Calculated properties

1. Ti2Nb3Zn3 (Pmmm, no. 47): r²SCAN bulk modulus 139 GPa
2. Ba2In5P5 (001) (Pnma, no. 62), terminated by Ba2InP over InP, In and P, from the bulk band edges: HSE06 surface ionization energy 3.11 eV
3. Hg2Cd3SeS4 (I-4m2, no. 119): r²SCAN+SOC (remark: The undoped crystal's own electrons and holes change the coefficient by 10 μV/K or more up to 10¹⁸ per cm³ at 600 K and up to 10¹⁹ at 900 K, and the second set's often at heavier doping and lower temperature too. Those values, of which some even have their sign reversed, hang on the gap, and on giving electrons and holes the same relaxation time. r2SCAN usually makes a gap too narrow) undoped conductivity over relaxation time (300 K) 0.00012 ×10¹⁸ per Ω m s, undoped conductivity over relaxation time (600 K) 0.040 ×10¹⁸ per Ω m s, undoped conductivity over relaxation time (900 K) 0.33 ×10¹⁸ per Ω m s
4. SnGeS3 (110) (P21/c, no. 14), terminated by Sn over S, from the bulk band edges: r²SCAN+rVV10 surface electron affinity 3.41 eV
5. C10H10N2O3 (P-1, no. 2): r²SCAN+rVV10 electron mass (along b) 1.8 m_e, electron mass (at 16° from the normal to the ab plane) 1.9 m_e, electron mass (at 15° from the normal to the bc plane) 5.3 m_e
6. K2BeF4 (Pnma, no. 62): r²SCAN elastic constant (C11) 71.1 GPa, elastic constant (C12) 24.9 GPa, elastic constant (C13) 25.0 GPa, elastic constant (C22) 57.8 GPa, elastic constant (C23) 19.0 GPa, elastic constant (C33) 58.7 GPa
7. TiNb2Mo6 (P-1): r²SCAN elastic constant (C11) 290 GPa, elastic constant (C12) 188 GPa, elastic constant (C13) 191 GPa, elastic constant (C22) 351 GPa, elastic constant (C23) 161 GPa, elastic constant (C33) 346 GPa
8. TlOF (Pnma, no. 62): r²SCAN shifted to the HSE06 gap refractive index at long wavelengths 2.16, electronic permittivity 4.68, refractive index at 589 nm 2.42, birefringence at long wavelengths 0.186, birefringence at 589 nm 0.104, onset of direct absorption at 1 per μm 2.16 eV
9. RbAlC2O6 (R-3, no. 148), Cd_Al center, 1-in-4 replacement: PBEsol net spin moment of the cell 1 μB, largest spin moment on one atom 0.057 μB
10. La2AsSe (P4/mmm): PBEsol volume 27.8 Å³ per atom
11. LiSrLa3FeO8 (Amm2, no. 38): r²SCAN+U electrons per atom (filled shells, La 5d) 1.2, band centre from the valence band top (filled shells, La 5d) -2.32 eV, electrons per atom (filled shells, La 4f) 0.2, band centre from the valence band top (filled shells, La 4f) -1.51 eV, electrons per atom (filled shells, Fe 3d) 5.6, band centre from the valence band top (filled shells, Fe 3d) -5.40 eV
12. RbErP2O7 (P21/c, no. 14): r²SCAN bulk modulus 37 GPa